Simulation summary

According to mBEEF, MgScIrNi in F4̄3m has a cell volume of 242.2 Å³ and a number of formula units Z of 4.

According to r²SCAN+D3(BJ), SbS₂ in C2/m has a unit cell volume of 278.4 Å³ and a number of atoms in the cell of 12.

At the PBEsol level, LiRhSc₂ in Fm3̄m shows a conventional cell volume of 272.8 Å³, a number of atoms in the cell of 16 and a volume per atom of 17.05 Å³.

According to SCAN, MgNiAgIn in F4̄3m has a volume of the unit cell of 259.3 Å³ and a number of atoms in the cell of 16.

According to r²SCAN, Ir₃Ni₄ in I4/mmm has a cell volume (14 atoms) of 170.2 Å³.

At the r²SCAN level, ordered Mg₀.₇₅Zn₀.₂₅O in P4/mmm shows a volume of the unit cell of 75.27 Å³, a number of atoms in the cell of 8 and a volume per atom of 9.409 Å³.

According to PBEsol, AlInSb₂ in P4̄m2 has a conventional cell volume of 127.3 Å³, a number of formula units Z of 1 and a volume per atom of 31.83 Å³.

At the PBEsol level, SSe2 in P41212 shows a volume of the conventional unit cell (Z = 4) of 303.0 Å³.

At the HSE06 level, Y₂Sc₂AlN₅ in Immm shows a unit cell volume of 243.5 Å³ and a number of formula units Z of 2.

At the r²SCAN level, Ag₆ZnIn in R3̄ shows a unit-cell volume (hexagonal axes, Z = 3) of 433.7 Å³.

At the r²SCAN+rVV10 level, PtSiS3 in C2/m shows a volume of the unit cell of 417.6 Å³ and a number of formula units Z of 4.

According to HSEsol, AuAlGeSe₄ in I4̄ has a cell volume of 335.0 Å³ and a number of formula units Z of 2.